Calculated properties

Q: What does r2SCAN meta-GGA give for Fe-site Cr (Cr_Fe) (site 4 of 4) in Fe4Co5Ni7 in P2/m, no. 10 (1 in 8) (remark: doubtful)?
A: The net μ_spin per cell is 50.13 Bohr magnetons.

Q: What does rVV10 give for a neutral Mo antisite on the Te site (Mo_Te) (site 2 of 4) in MoTe2 in P-6m2, no. 187 (48-atom cell) (remark: doubtful)?
A: The net μ_spin per cell is 0.089 Bohr magnetons and the maximum atom-resolved spin moment is 0.031 Bohr magnetons.

Q: What does PBEsol+U give for Zn-site Mn (Mn_Zn) in LiNbO3-type ZnTiO3 (25% Mn)?
A: The net μ_spin per cell is 5 Bohr magnetons and the maximum atom-resolved spin moment is 4.510 Bohr magnetons.

Q: What does r2SCAN+rVV10 give for Sn-site W (W_Sn) in rock-salt SnTe (1 in 16)?
A: The net μ_spin per cell is 3.927 Bohr magnetons and the maximum atom-resolved spin moment is 2.473 Bohr magnetons.

Q: What does r2SCAN+D3(BJ) give for Ge substituting for O (site 5 of 5) in β-V2O5 in P21/m (1 in 20)?
A: The net μ_spin per cell is 4 Bohr magnetons.

Task: estimate the DFT (PBEsol) result for N-site C (C_N) (next to 2 Al, 1 Ga and 1 In) in InGaAl3N5 in Cm, no. 8 (1 in 15).
Answer: net μ_spin per cell 1 Bohr magnetons and maximum atom-resolved spin moment 0.301 Bohr magnetons

Task: estimate the DD-PBE0 result for Se-site Br (Br_Se) (next to 2 Ag, 3 Ca and 1 Y) in Ca2YAgSe4 in P2/m, no. 10 (1 in 16) (remark: doubtful).
Answer: net μ_spin per cell 0.000 Bohr magnetons and maximum atom-resolved spin moment 0.000 Bohr magnetons

Q: What does DFT (PBEsol) give for Si-site Cu (Cu_Si) in sinoite (Si2N2O) (1 in 16) (remark: doubtful: the cell isn't fully relaxed)?
A: The net μ_spin per cell is 3 Bohr magnetons and the maximum atom-resolved spin moment is 0.886 Bohr magnetons.

Task: estimate the DFT (PBEsol) result for C-site As (As_C) in MgCN2 in R-3m, no. 166 (1 in 8).
Answer: net μ_spin per cell 1 Bohr magnetons and maximum atom-resolved spin moment 0.230 Bohr magnetons

Q: What does N12 give for a neutral P monovacancy (v_P) in MnVP2O8F2 in P-1, no. 2 (28-atom cell)?
A: The net μ_spin per cell is 3.001 Bohr magnetons and the maximum atom-resolved spin moment is 2.007 Bohr magnetons.

Q: What does r2SCAN meta-GGA give for a neutral Ca vacancy in Ca2LuSbO6 in R-3 (40-atom cell)?
A: The net μ_spin per cell is 2 Bohr magnetons and the maximum atom-resolved spin moment is 0.275 Bohr magnetons.

Q: What does r2SCAN meta-GGA give for vanadium-site Ti (Ti_V) in tetragonal LaVO4 in I41/amd, no. 141 (1 in 6)?
A: The net μ_spin per cell is 1 Bohr magnetons and the maximum atom-resolved spin moment is 0.158 Bohr magnetons.